Calculated properties

formula & symmetry & functional & result \\
\hline
orthorhombic CaZrO3 & - & rigid-ion Morse (force field) & unit cell volume (20 atoms) 258.4 Å³ \\
Ta3W5 & No. 229 & DFT-r2SCAN & cell volume (Z = 2) 264.3 Å³ \\
RbLiBa2I6 & No. 146 & r²SCAN+rVV10 & cell volume V (hexagonal axes) 1409 Å³; number of formula units Z 3 \\
SrPbZr2O6 & Pmm2 & SevenNet-l3i5 (machine-learned potential) & volume of the conventional unit cell 150.9 Å³; number of formula units Z 1; volume per atom 15.09 Å³ \\
GeP2 & No. 205 & rSCAN & unit cell volume (Z = 4) 211.1 Å³; volume per atom 17.60 Å³ \\
Sr4OI6 & No. 186 & r²SCAN+rVV10 & conventional cell volume (22 atoms) 765.2 Å³ \\
BaWO4 & No. 141 & DFT-r2SCAN & conventional cell volume (Z = 4) 464.0 Å³ \\
KNbS2 & No. 187 & DFT-PBEsol & conventional cell volume (4 atoms) 77.93 Å³ \\
Chevrel-phase DyMo6S8 & - & DFT-r2SCAN & cell volume V (hexagonal axes) 817.7 Å³; number of atoms in the cell 45 \\
Y4Pt9Al24 & No. 38 & DFT-r2SCAN & volume of the unit cell (148 atoms) 2503 Å³; volume per atom 16.91 Å³ \\
Sc2NbZn & No. 123 & DFT-PBEsol & volume of the unit cell (4 atoms) 75.39 Å³ \\
ordered Rb0.5Na0.5Br & No. 166 & DFT (LDA) & unit cell volume (hexagonal axes) 361.5 Å³; number of atoms in the cell 12; volume per atom 30.13 Å³ \\
Bi5NiPd10Te7 & No. 156 & DFT-r2SCAN & cell volume V (23 atoms) 514.3 Å³ \\
TiNbRu2 & No. 225 & DFT-r2SCAN & conventional cell volume 242.0 Å³; number of formula units Z 4; volume per atom 15.13 Å³ \\
Sr7Ge3N2 & No. 65 & DFT-r2SCAN & conventional cell volume 651.6 Å³; number of atoms in the cell 24 \\
In4AlP3N2 & No. 8 & PET-MAD-S 1.6 (machine-learned potential) & volume of the conventional unit cell (Z = 2) 400.3 Å³ \\